Simulation summary

Cu₂HgSiSeS₃ [Cm, no. 8] | Boltzmann equation in r2SCAN | ratio of maximum to minimum directional lattice thermal conductivity at room temperature from the Boltzmann transport equation with the r2SCAN functional: 1.94 | lattice thermal conductivity along the least conductive direction at room temperature (BTE, r2SCAN): 0.81 W m-1 K-1 | mean phonon Γ/ω (r2SCAN, 300 K): 4.2 % | r2SCAN BTE lattice thermal conductivity at room temperature, averaged over x, y and z: 1.27 W m-1 K-1